DFT results

Within DFT (PBEsol), cubic Cs2GeI6 (No. 225) is found to have a unit-cell volume of 1456 Å³ and a number of formula units Z of 4.
Within optB88-vdW, monoclinic NdPO4 (No. 14) is found to have a unit-cell volume (24 atoms) of 297.4 Å³.
Within DFT (PBE), tetragonal CoHgPb4 (No. 97) is found to have a unit-cell volume of 313.4 Å³, a number of formula units Z of 2 and a volume per atom of 26.12 Å³.
tetragonal TaCuGa2 (No. 123) was studied in DFT (PBEsol), where its unit-cell volume (Z = 1) equals 57.54 Å³ and its volume per atom equals 14.39 Å³.
Within r2SCAN+rVV10, orthorhombic BaCeAgSe2S (No. 63) is found to have a unit-cell volume (Z = 4) of 648.2 Å³ and a volume per atom of 27.01 Å³.
ScZr2N (Cmmm) was studied in PET-MAD-S 1.6 (machine-learned potential), where its unit-cell volume (8 atoms) equals 147.3 Å³ and its volume per atom equals 18.42 Å³.
Within MS2, cubic AuNiSb (No. 216) is found to have a unit-cell volume (Z = 4) of 212.8 Å³.
ilmenite FeTiO3 (No. 148) was studied in rVV10, where its unit-cell volume (hexagonal axes) equals 318.3 Å³ and its number of atoms in the cell equals 30.
Ti2Ru5Al3 (P2/m) was studied in DFT (PBEsol), where its unit-cell volume (10 atoms) equals 135.6 Å³.
orthorhombic CaFe2B6 (No. 71) was studied in DFT (r2SCAN), where its unit-cell volume (Z = 2) equals 160.2 Å³.
cubic AuBr (No. 225) was studied in DFT-LDA, where its unit-cell volume equals 173.3 Å³ and its number of atoms in the cell equals 8.
tetragonal Hf8V (No. 139) was studied in DFT (PBEsol), where its unit-cell volume equals 367.5 Å³ and its number of atoms in the cell equals 18.
Within DFT (r2SCAN), Cd2Sn3O8 (C2/m) is found to have a unit-cell volume of 355.7 Å³ and a number of formula units Z of 2.
trigonal WReS2Se2 (No. 156) was studied in rev-vdW-DF2, where its unit-cell volume (Z = 1) equals 114.0 Å³ and its volume per atom equals 18.99 Å³.
tetragonal In2NP (No. 115) was studied in PET-OMAD-S (machine-learned potential), where its unit-cell volume equals 80.12 Å³ and its number of atoms in the cell equals 4.
tetragonal Ti2IrAu2 (No. 139) was studied in DFT (r2SCAN), where its unit-cell volume (Z = 2) equals 162.2 Å³ and its volume per atom equals 16.22 Å³.